Calculations on Na₅As₃ [No. 123] with r2SCAN yield a smallest unscreened plasma frequency for any polarisation direction of 0.29 eV, a maximum plasma frequency over all directions of 6.64 eV, an ωp,a of 6.64 eV, a plasma frequency ωp along b of 6.64 eV, an unscreened plasma frequency along c of 0.29 eV and an rms group velocity of electrons at the Fermi energy of 7.86 10⁵ m/s.